Computed values

Calculations on PbSi$_5$C$_5$Sn (P3m1) with PET-OMat-S (machine-learned potential) yield a unit cell volume of 170.7 Å³ and a number of atoms in the cell of 12.
With LDA, we obtain for chalcopyrite silver indium sulfide (I$\bar{4}$2d) a cell volume V of 367.9 Å³, a number of atoms in the cell of 16 and a volume per atom of 22.99 Å³.
Calculations on YRu$_2$GeAs (I4mm) with r2SCAN+SOC yield a volume of the conventional unit cell (Z = 2) of 175.0 Å³.
With PET-OMAD-S (machine-learned potential), we obtain for Zr$_2$TiPt (P4/mmm) a unit-cell volume of 74.46 Å³ and a number of atoms in the cell of 4.
With CHGNet 0.3.0+D3(BJ) (machine-learned potential), we obtain for epsilon-indium monoselenide a unit cell volume of 232.9 Å³ and a number of atoms in the cell of 8.
Calculations on GaS (gallium(II) sulfide) (P$\bar{6}$m2) with PBE+D3(BJ) yield a cell volume V of 171.1 Å³, a number of atoms in the cell of 8 and a volume per atom of 21.39 Å³.
Calculations on Pd2Si5GeP4 (P1) with CHGNet 0.3.0 (machine-learned potential) yield a unit cell volume (12 atoms) of 213.7 Å³ and a volume per atom of 17.80 Å³.
With GGA-PBEsol, we obtain for CaSrZr2O6 (Amm2) a cell volume of 282.3 Å³ and a number of formula units Z of 2.
Calculations on Ba$_3$Pb$_2$SbO$_9$ (P$\bar{1}$) with r²SCAN yield a unit cell volume (Z = 2) of 466.8 Å³.
Calculations on dimorphite (As4S3) (Pnma) with HSE06+D3 yield a conventional cell volume of 680.7 Å³, a number of atoms in the cell of 28 and a volume per atom of 24.31 Å³.
With r²SCAN, we obtain for Li$_2$AuH$_2$ (I4/mmm) a unit-cell volume (10 atoms) of 108.2 Å³.
Calculations on HgPb$_3$F$_8$ (Pm$\bar{3}$m) with PET-OMAD-S (machine-learned potential) yield a unit cell volume (Z = 1) of 195.2 Å³.